Within r²SCAN, the RhTi₃Se₆(112̄3) surface (#148) (remark: on (11−23), next to Rh and Se) is found to have an E_a(H₂* dissociation, r2SCAN) of 0.39 eV.